DFT results

Formula, Symmetry, System, Theory, Remark, Result
tetragonal LiUN2, "I41/amd, tetragonal", at a temperature of 600 K, r2SCAN, -, wavenumber below which vibrational modes carry 50% of the heat current 50 cm⁻¹; wavenumber below which vibrational modes carry 90% of the heat current 205 cm⁻¹
film of orthorhombic Sb2S3(100) on cubic GaP(110), -, -, r²SCAN+rVV10 with HSE06 band edges, -, valence-band offset (film minus the substrate) -0.644 eV; conduction-band offset (film minus the substrate) -1.07 eV
tetragonal V3MnFe2, "P4/mmm, tetragonal", -, r2SCAN, -, wavelength at the reflectance minimum 600 nm; reflectivity at the dip wavelength 47 %
CuGePS, R3m, +2.25% shear strain between [1-100] and [11-20], r²SCAN+rVV10, -, DOS within ~0.2 eV of E_F 0.048 states/eV per atom
tetragonal Pu2TcIn, "P4/mmm, tetragonal", -, r2SCAN, -, absolute value of the nuclear quadrupole coupling constant of indium 272 MHz; highest In NQR frequency 45.3 MHz
Sc3Mo2Si3, P63/mcm, -, r2SCAN, -, B_0 147 GPa
tetragonal BeAl2SnAs4, "I-42m, tetragonal", temperature: 300, r2SCAN, -, "r2SCAN Boltzmann-transport lattice thermal conductivity κ_l along the best-conducting direction at 300 K 36.87 W/m-K; r2SCAN-BTE orientationally averaged lattice thermal conductivity at 300 K in the isotopically pure limit 37.69 W/m-K; 4ph scattering rate Γ_4ph normalised by the total rate for heat-carrying modes at 300 K (BTE with r2SCAN force constants) 8.4 %; MFP below which phonons contribute 50% of κ_lat at 300 K (r²SCAN, BTE) 324.4 nm; lattice thermal conductivity along the a axis at 300 K from the Boltzmann transport equation with r2SCAN 36.87 W/m-K; lattice thermal conductivity along the b axis at 300 K (BTE, r2SCAN) 36.87 W/m-K"
TiTa3Nb3, P21/m, -, r2SCAN, -, absorption cross section per unit volume of a small sphere in water from 400 to 700 nm 17 μm²/μm³; absorption cross section per unit volume of a small sphere in water from 700 to 1350 nm 3.6 μm²/μm³
tetragonal Ca2HfPt4Si3, "P-4m2, tetragonal", -, r2SCAN, -, electron occupation of the 5d subshell per hafnium atom 3.1; centre of gravity of the occupied Hf 5d states with respect to the Fermi energy -3.21 eV; electron occupation of the 5d subshell per platinum atom 9.0; centre of gravity of the occupied Pt 5d states with respect to the Fermi energy -4.31 eV; electron occupation of the 3p subshell per silicon atom 3.1; centre of gravity of the occupied Si 3p states with respect to the Fermi energy -3.95 eV
orthorhombic ordered Sn0.5Ge0.5S, "Pmc21, orthorhombic", -, HSE06 with spin–orbit coupling, -, thermoelectric power of the undoped crystal at 600 K with density-of-states scattering 275 μV/K
triclinic BaLaCuRuO6, "P1, triclinic", -, r2SCAN, -, B_0 146 GPa
orthorhombic Hf3AlB4, "Pmmm, orthorhombic", -, r2SCAN, -, "resistivity × MFP, worst axis 26.6 ×10⁻¹⁶ Ω m²"
WMoFeSi metallic glass (atomic ratio W:Mo:Fe:Si = 37:26:20:17), -, -, r2SCAN, a learned potential made the glass; some cells are partly ordered; this method failed its lab check, phonon contribution to the thermal conductivity at 300 K 0.54 W/m-K
hexagonal NaLuO2, "P63/mmc, hexagonal", pressure: 4 GPa, r2SCAN, -, lattice parameter a 3.274 Å; unit cell dimension c 10.97 Å; calculated density 7.501 g/cm³; average distance from each atom to its closest neighbor 2.280 Å; shortest Lu–X distance (X in the first shell) 2.219 Å; longest Lu–X distance (X = first-shell neighbor) 2.219 Å
triclinic K2GeSe3, "P-1, triclinic", "nitrogen substitutional on selenium (NSe), atomic position 2i: 0.28, 0.96, 0.47", r²SCAN+rVV10 with HSE06 band edges, -, acceptor ionization energy (0/-) 1.14 eV; acceptor level (0/-) below E_c 1.53 eV
h-boron nitride, "P63/mmc, hexagonal", lithium substitutional on boron (LiB), HSE06, -, full width at half maximum of the emission band at 300 K for electron capture at charge 0 0.61 eV
monoclinic ordered Mg0.25Zn0.75O, "Cm, monoclinic", "chlorine substitutional on oxygen (ClO), lattice site 2a (0.31 0 0.3), growth environment most favourable for its incorporation", r²SCAN with HSE06 band edges, -, "E_f(q = +1, E_F = E_VBM) -1.82 eV; E_f(q = 0, E_F = E_VBM) 1.20 eV"
CaTeO4, Pbcn, electrons, r²SCAN with spin–orbit coupling, -, thermopower at 300 K for a doping level of 1e+18 cm⁻³ -420 μV/K; thermopower at 300 K for a doping level of 1e+19 cm⁻³ -229 μV/K; thermopower at 300 K for a doping level of 1e+20 cm⁻³ -79 μV/K
Co3Ga2Al2, R-3m, -, r2SCAN, -, electron occupation of the 3p subshell per aluminum atom 2.2; centre of gravity of the occupied Al 3p states with respect to the Fermi energy -4.30 eV
monoclinic Rb2HgUCl6, "P21/m, monoclinic", -, r²SCAN+rVV10, -, distance to the convex hull 78 meV per atom; energy of cohesion 3.64 eV atom⁻¹; calculated density 4.03 g/cm³; DFT+SOC formation energy -2.000 eV atom⁻¹
(11-20)-oriented rhombohedral VMo2C2 surface, "R-3m, rhombohedral", film thickness 7.4 Å, HSE06, -, theoretical band gap E_g 0.00 eV
orthorhombic V11Co, "Immm, orthorhombic", uniaxial [001] strain of -1.2%, MEAM (force field), -, volume per atom 13.4 A^3/atom
MnAlO(PO4), P21/c, -, r²SCAN+U, -, single-crystal elastic constant C46 9.9 GPa
hexagonal EuCuP, "P63/mmc, hexagonal", -, r2SCAN, -, EFG tensor eigenvalue V_zz for Eu -4.52 ×10²¹ V/m²; η_Q(Eu) 0.00; absolute value of the nuclear quadrupole coupling constant of europium 98.7 MHz; highest Eu NQR frequency 29.6 MHz; EFG tensor eigenvalue V_zz for Cu 9.33 ×10²¹ V/m²; η_Q(Cu) 0.00